Calculated properties

Mn2FeAlC (manganese iron aluminum carbide) in No. 123 by DFT-r2SCAN => formation energy from the elements -0.14 eV per atom
Ca5VP4 in P21/m by DFT-r2SCAN => formation energy from the elements -1.16 eV per atom
ZrNb3Al2C2 (zirconium niobium aluminum carbide) in No. 156 by DFT-HSE06 (remark: doubtful: it includes the strain energy of another functional's geometry) => formation energy from the elements -0.70 eV per atom
W-Cr-Pt compound WCr3Pt4 in No. 12 by DFT-r2SCAN => formation energy from the elements -0.10 eV per atom
Cs2KRbAu2P2 in No. 6 by DFT-PBEsol => formation energy from the elements -0.45 eV per atom
Sc-Mg-Ni-Pd compound Sc5Mg2Ni2Pd in No. 127 by DFT-r2SCAN => formation energy from the elements -0.40 eV per atom
GeSi7 in No. 215 by r2SCANh => formation energy from the elements 0.00 eV per atom
MgCd5S4Te2 in Cm by DFT-PBEsol => formation energy from the elements -0.63 eV per atom
LiHf2Cl6 in P-31m by PET-OMat-S (machine-learned potential) => formation energy from the elements -1.70 eV per atom
Rb3AcNp2Te6 (rubidium actinium neptunium telluride) in No. 12 by r2SCAN+rVV10 => formation energy from the elements -1.54 eV per atom
Mn-Fe-Pt-Ni compound MnFePt4Ni4 in No. 10 by DFT (LDA) (remark: not the ground state; doubtful: it includes the strain energy of another functional's geometry) => formation energy from the elements 0.11 eV per atom
Sr2Bi2O2Te3 in No. 12 by r2SCAN+D4 (remark: doubtful: it includes the strain energy of another functional's geometry) => formation energy from the elements -1.54 eV per atom
Mg4FeO5 (magnesium iron oxide) in No. 87 by r2SCAN+U => formation energy from the elements -2.72 eV per atom
Nb-Mn-Fe compound NbMnFe in No. 74 by DFT-r2SCAN => formation energy from the elements -0.02 eV per atom
SrBi4Fe5O15 (strontium bismuth iron oxide) in No. 1 by r2SCAN+U => formation energy from the elements -1.65 eV per atom
kiddcreekite Cu6SnWS8 by DFT-HSE06 => formation energy from the elements -0.49 eV per atom